We ran HSE06 on ZrTi₃Pd₁₂ (P3̄m1) and found that its unit cell volume is 240.0 Å³, its number of atoms in the cell is 16 and its volume per atom is 15.00 Å³.
When FePtCdPb (P4mm) is calculated with PBEsol, the unit-cell volume is 71.31 Å³, the number of atoms in the cell is 4 and the volume per atom is 17.83 Å³.